Simulation summary

[DFT-PBEsol] Fe5Co5PtNi in Imm2, no. 44, under biaxial strain of -1% in the (001) plane: longest distance from Pt to its first shell of neighbours = 3.077 Å, strain normal to the (001) plane = 1.681 %